Simulation summary

LaGdCu2O2Te2 (P4mm) was studied in r²SCAN, where its field gradient Vzz (La) equals 8.05 ×10²¹ V/m², its field gradient's asymmetry (La) equals 0.00, its quadrupole coupling size (La) equals 40.1 MHz, its highest NQR line (La) equals 8.59 MHz, its field gradient Vzz (Gd) equals 19.2 ×10²¹ V/m² and its field gradient's asymmetry (Gd) equals 0.00.
SnCd2Se3 (P-3m1, no. 164) was studied in optPBE-vdW, where its volume equals 25 Å³/atom.
Within r²SCAN shifted to the HSE06 gap, CaGe(PO4)2 (C2/c) is found to have a refractive index at long wavelengths of 1.67, an electronic permittivity of 2.78, a refractive index at 589 nm of 1.68, a birefringence at long wavelengths of 0.032, a birefringence at 589 nm of 0.033 and a Abbe number of 74.
Sc6AsS5 (C2/m) was studied in r²SCAN, where its bulk modulus equals 103 GPa.
Valence-band holes in bismuth zinc titanate (Bi2ZnTiO6) (Cm, no. 8) was studied in HSE06 + spin-orbit coupling, where its Seebeck coefficient at 600 K (doping 1e+18 per cm³) equals 614 μV/K, its Seebeck coefficient at 600 K (doping 1e+19 per cm³) equals 416 μV/K, its Seebeck coefficient at 600 K (doping 1e+20 per cm³) equals 218 μV/K and its Seebeck coefficient at 600 K (doping 1e+21 per cm³) equals 51 μV/K.
Within r²SCAN, Tb3ONSe2 (C2/m, no. 12) is found to have an electron Frohlich coupling of 2.29, an electron polaron binding of 89 meV, an electron polaron mass of 1.9 m_e and a mean longitudinal polar phonon of 38 meV.
Zr4NbCN4 (R-3m) was studied in optPBE-vdW, where its density of states within about 0.4 eV of the Fermi level equals 0.331 states/eV per atom.
Within vdW-DF3-opt1, PdLi2S2 (Cmc21, no. 36) (remark: doubtful: it includes the strain energy of another functional's geometry) is found to have a formation energy of -1.0 eV/atom.